Computed values

CuMg14O16V (Pmmm) / HSE06 hybrid DFT / computed bandgap E_g for a single spin orientation: 4.22 eV
Fr2Te4U (I4/mmm) / HSE06 hybrid DFT / computed bandgap E_g for a single spin orientation: 1.69 eV
Bi2MgAlO6 (P21/c) / HSE06 hybrid DFT / computed bandgap E_g for a single spin orientation: 4.31 eV
Cl7Cr2K3 (I4/mmm) / HSE06 hybrid DFT / computed bandgap E_g for a single spin orientation: 6.18 eV
Ca2Mn2O5 (Cm) / HSE06 hybrid DFT / computed bandgap E_g for a single spin orientation: 4.37 eV
Ni2NpRb2S4 (C2/m) / HSE06 hybrid DFT / computed bandgap E_g for a single spin orientation: 2.93 eV
CoSe8Ti4 (C2/m) / HSE06 hybrid DFT / computed bandgap E_g for a single spin orientation: 0.58 eV
Tl2GaNp3O12 (C2/m) / HSE06 hybrid DFT / computed bandgap E_g for a single spin orientation: 2.95 eV
Ca3Ce2P6Pa (C2/m) / HSE06 hybrid DFT / computed bandgap E_g for a single spin orientation: 1.15 eV
B2InO6Sr (R-3) / HSE06 hybrid DFT / computed bandgap E_g for a single spin orientation: 6.26 eV
Ni5S4 (I-42m) / HSE06 hybrid DFT / computed bandgap E_g for a single spin orientation: 0.43 eV
Cl10Cr3K4 (I4/mmm) / HSE06 hybrid DFT / computed bandgap E_g for a single spin orientation: 6.08 eV
Ag4CuO8Pd3 (C2/m) / HSE06 hybrid DFT / computed bandgap E_g for a single spin orientation: 1.37 eV
CaCu3F12Rb2 (C2/m) / HSE06 hybrid DFT / computed bandgap E_g for a single spin orientation: 2.12 eV
Ba2IrO6 (P63mc) / HSE06 hybrid DFT / computed bandgap E_g for a single spin orientation: 1.62 eV
Rb3Li2HgF8 (P-3m1) / HSE06 hybrid DFT / computed bandgap E_g for a single spin orientation: 6.02 eV